Calculated properties

Li6UHf2N6 in P-31m; DFT-r2SCAN; unit cell volume: 157.2 Å³; number of formula units Z: 1
SnPb5Si2 in P3m1; PW91; cell volume (8 atoms): 287.7 Å³; volume per atom: 35.96 Å³
bcc Fe in Im-3m; DFT-r2SCAN; cell volume V (2 atoms): 23.55 Å³
MgCNi3 in Pm-3m; vdW-DF2; volume of the conventional unit cell: 59.70 Å³; number of atoms in the cell: 5; volume per atom: 11.94 Å³
Hg4S3Te in R3m; DFT-HSE06; cell volume V (hexagonal axes): 676.2 Å³; number of atoms in the cell: 24
Al (aluminum) in Fm-3m; PW91; unit cell volume: 66.27 Å³; number of atoms in the cell: 4
intermetallic HfTi2Zn3 in P4/mmm; DFT-HSE06; volume of the conventional unit cell: 97.39 Å³; number of atoms in the cell: 6
Sn2Sb2Te3Se2 in Cm; DFT-PBEsol; unit cell volume (Z = 2): 547.5 Å³
intermetallic WNb4 in C2/m; PET-OMAD-S (machine-learned potential); unit cell volume (10 atoms): 171.1 Å³
Ba2ZrHfO6 (barium zirconium hafnium oxide) in P4/mmm; DFT-PBE; volume of the unit cell: 150.0 Å³; number of formula units Z: 1
intermetallic Li2PdIn in F-43m; DFT-PBEsol; cell volume: 251.2 Å³; number of formula units Z: 4; volume per atom: 15.70 Å³
intermetallic LiNi2Ga3 in Immm; DFT-r2SCAN; unit cell volume (Z = 4): 294.2 Å³